DFT results

Within r²SCAN, ZnAl2Se2S2 (C2, No. 5) is found to have a frequency of the highest phonon mode of 469 cm⁻¹, a highest LO phonon frequency at Γ of 469 cm⁻¹, an average phonon frequency ⟨ω⟩ of 231 cm⁻¹, a ΘD from the first moment of the phonon DOS of 444 K, a widest phononic band gap of 28 cm⁻¹ and a zero-point energy of 43.0 meV per atom.
Sc2InGaN4 (R3m, No. 160) was studied in GGA-PBEsol, where its minimum optical phonon frequency ω_min at the Γ point (imaginary modes negative) equals 104.8 cm⁻¹, its direction-averaged optical dielectric constant equals 9.902 and its mean long-wavelength refractive index equals 3.147.